Simulation summary

1. Sn (110) on an AlF₃ (0001) substrate: r2SCAN+rVV10 (remark: this method failed a lab check: work of separation) work of separation 0.357 J/m²
2. tetragonal Hf₄PdAl (#97): r2SCAN interband ε2 (3 eV) 13, interband ε2 (5 eV) 6.6